DFT results

a-Ni55Al14B11N20 was studied in r²SCAN (remark: a learned potential made the glass; this method failed its lab check), where its total thermal conductivity at 300 K equals 4.03 W/m·K, its κ_el(300 K) equals 3.33 W/m·K and its κ_lat at T = 300 K equals 0.70 W/m·K.